NaInSn3Se2S6 (P-3m1, trigonal)
functional: r²SCAN+rVV10
energy of formation: -0.67 eV/atom

NbMoSi4 (P4/mmm)
functional: DFT-r2SCAN
energy of formation: -0.44 eV/atom

CsCaErCl6 (P312)
functional: r²SCAN+rVV10
energy of formation: -2.68 eV/atom

SrLaAuSTe2 (Cmcm, orthorhombic)
functional: BLYP
remark: doubtful: it includes the strain energy of another functional's geometry
energy of formation: -1.39 eV/atom

hafnium tantalum molybdenum carbide (HfTaMo2C4) (Pnnm, orthorhombic)
functional: DFT-r2SCAN
energy of formation: -0.47 eV/atom

sodium uranium hafnium selenide (Na2UHfSe4) (P2/m, monoclinic)
functional: DFT-r2SCAN
energy of formation: -1.50 eV/atom

manganese copper telluride (Mn4CuTe8) (F-43m, cubic)
functional: DFT-PBEsol
energy of formation: -0.15 eV/atom

carbon dioxide (CO2) (Pnma, orthorhombic)
functional: DFT-PBEsol
remark: doubtful: it includes the strain energy of another functional's geometry
energy of formation: -1.25 eV/atom

zirconium molybdenum germanide (ZrMoGe) (P-62m, hexagonal)
functional: DFT-r2SCAN
energy of formation: -0.55 eV/atom

Sc-Tc compound ScTc2 (Fd-3m, cubic)
functional: DFT-r2SCAN
energy of formation: -0.29 eV/atom

CsRb2Br3F6 (C2/m, monoclinic)
functional: DFT-PBEsol
energy of formation: -1.84 eV/atom

sodium radium iridium hydride (NaRaIrH6) (F-43m, cubic)
functional: DFT-r2SCAN
energy of formation: -0.58 eV/atom

In5GaP3Sb3 (P3m1, trigonal)
functional: AM05
energy of formation: -0.09 eV/atom

Ti2CO (P4/mmm, tetragonal)
functional: RPA@r²SCAN
energy of formation: -1.80 eV/atom

Zr-Cd compound Zr2Cd3 (P4/nmm, tetragonal)
functional: MS-PBEl
remark: doubtful: it includes the strain energy of another functional's geometry
energy of formation: -0.16 eV/atom

Pt-Zr-Ga compound Pt2ZrGa (P63/mmc, hexagonal)
functional: DFT-r2SCAN
energy of formation: -1.09 eV/atom

nickel manganese nitride (NiMn2N2) (I4/mmm, tetragonal)
functional: DFT-r2SCAN
energy of formation: -0.47 eV/atom

BaRh2P4 (I4/mmm)
functional: DFT-r2SCAN
energy of formation: -0.88 eV/atom

Cu2Si2O5 (Ccc2, orthorhombic)
functional: DFT-HSE06
energy of formation: -2.07 eV/atom

Y2RhIr4B4 (Fmmm)
functional: DFT-r2SCAN
energy of formation: -0.82 eV/atom

CsVOBr3Cl (P1, triclinic)
functional: r²SCAN+D3(BJ)-ATM
remark: doubtful: it includes the strain energy of another functional's geometry
energy of formation: -1.74 eV/atom

trirutile Cr2TeO6
functional: r²SCAN+U
energy of formation: -1.91 eV/atom

Sr-Rh-Sn compound Sr3RhSn3 (C2/m, monoclinic)
functional: DFT-r2SCAN
energy of formation: -0.73 eV/atom

sodium cadmium gallium oxide (NaCd2GaO4) (I-42m, tetragonal)
functional: optB86b-vdW
remark: doubtful: it includes the strain energy of another functional's geometry
energy of formation: -1.56 eV/atom